Simulation summary

Formula  Space group  Method  Result
intermetallic YbSn  #123  GGA-PBEsol  volume of the unit cell (Z = 1) 50.80 Å³
InAl2N3 (indium aluminum nitride)  #36  r²SCAN  cell volume (Z = 4) 284.7 Å³
rock-salt AgCl  Fm-3m  PBE+rVV10L  conventional cell volume 170.3 Å³; number of atoms in the cell 8; volume per atom 21.29 Å³
intermetallic MnFe3  #123  MEAM (force field)  unit cell volume 47.40 Å³; number of atoms in the cell 4
ordered GeTe0.75S0.25  #160  r2SCAN+D4  unit-cell volume (hexagonal axes, 24 atoms) 643.9 Å³
MgTiGe3O9  #2  r²SCAN  unit cell volume (Z = 2) 273.0 Å³; volume per atom 9.750 Å³
BaPbBi4PdTiSi12O36  #149  r²SCAN  volume of the conventional unit cell 751.5 Å³; number of atoms in the cell 56; volume per atom 13.42 Å³
intermetallic Mo8Ni  #139  MACE-MPA-0 (machine-learned potential)  volume of the conventional unit cell 274.1 Å³; number of formula units Z 2
CaRh3SiGe  P-6m2  optB88-vdW  unit cell volume 101.4 Å³; number of formula units Z 1; volume per atom 16.90 Å³
Ti4Si3Pt  #65  HSE  conventional cell volume 230.7 Å³; number of formula units Z 2; volume per atom 14.42 Å³
GaBAs2  R3m  PET-OMat-S (machine-learned potential)  conventional cell volume (hexagonal axes) 224.2 Å³; number of formula units Z 3
ordered Cd0.5Zn0.5S  #160  r²SCAN  cell volume V (hexagonal axes) 536.9 Å³; number of atoms in the cell 24
C12H14CdN4O7S  #9  r2SCAN+rVV10  volume of the unit cell 1613 Å³; number of formula units Z 4; volume per atom 10.34 Å³
Ho3CuGeS7  P63  r²SCAN  conventional cell volume 484.8 Å³; number of formula units Z 2; volume per atom 20.20 Å³
WAlSe4 (tungsten aluminum selenide)  #65  r2SCAN-L  unit-cell volume (Z = 2) 271.1 Å³; volume per atom 22.59 Å³
ZnCuAl4O8 (zinc copper aluminum oxide)  #216  GGA-PBEsol  unit cell volume 530.4 Å³; number of atoms in the cell 56